We ran r2SCAN on V₁₃Rh₃ (Amm2, #38) and found that its interband ε_2 at 0.5 eV is 111, its interband ε_2 at 0.75 eV is 88, its interband ε_2 at 1 eV is 66, its interband ε_2 at 1.25 eV is 48, its interband ε_2 at 1.5 eV is 40 and its interband ε_2 at 2 eV is 28.
When SrPd2InGa2 (P-3m1) is calculated with r2SCAN, the interband ε_2 at 0.5 eV is 68, the interband ε_2 at 0.75 eV is 38, the interband ε_2 at 1 eV is 17, the interband ε_2 at 1.25 eV is 13, the interband ε_2 at 1.5 eV is 11 and the interband ε_2 at 2 eV is 11.
We ran r2SCAN on Mg₂AuAl₃ (P6₃/mmc, #194) and found that its interband ε_2 at 0.5 eV is 69, its interband ε_2 at 0.75 eV is 67, its interband ε_2 at 1 eV is 69, its interband ε_2 at 1.25 eV is 61, its interband ε_2 at 1.5 eV is 40 and its interband ε_2 at 2 eV is 34.
When SrSbAs (P2₁/m, #11) is calculated with r2SCAN+rVV10, the interband ε_2 at 3 eV is 10 and the interband ε_2 at 5 eV is 8.2.
We ran r2SCAN on C11b Hf₂Cu and found that its interband ε_2 at 0.5 eV is 62, its interband ε_2 at 0.75 eV is 43, its interband ε_2 at 1 eV is 39, its interband ε_2 at 1.25 eV is 30, its interband ε_2 at 1.5 eV is 25 and its interband ε_2 at 2 eV is 18.
When WFeRhPt (I-4m2) is calculated with r2SCAN, the interband ε_2 at 3 eV is 28 and the interband ε_2 at 5 eV is 9.9.
We ran r2SCAN on Sc2MoGa5 (I4mm) and found that its interband ε_2 at 0.5 eV is 13, its interband ε_2 at 0.75 eV is 39, its interband ε_2 at 1 eV is 40, its interband ε_2 at 1.25 eV is 32, its interband ε_2 at 1.5 eV is 31 and its interband ε_2 at 2 eV is 23.
When Au₂InSnBi (C2/m, #12) is calculated with r2SCAN+rVV10, the interband ε_2 at 0.5 eV is 108, the interband ε_2 at 0.75 eV is 67, the interband ε_2 at 1 eV is 49, the interband ε_2 at 1.25 eV is 41, the interband ε_2 at 1.5 eV is 36 and the interband ε_2 at 2 eV is 24.
We ran r2SCAN on Nb₃W₂Mo (Imma, #74) and found that its interband ε_2 at 3 eV is 21 and its interband ε_2 at 5 eV is 22.
When SrPdCu₂Ga₄ (R3̄m, #166) is calculated with r2SCAN, the interband ε_2 at 3 eV is 11 and the interband ε_2 at 5 eV is 6.9.
When Mg₄Ni₂Sn₅ (P2/m, #10) is calculated with r2SCAN, the interband ε_2 at 3 eV is 12 and the interband ε_2 at 5 eV is 4.3.
When AcMgZn₂In (I4̄m2, #119) is calculated with r2SCAN, the interband ε_2 at 3 eV is 18 and the interband ε_2 at 5 eV is 4.0.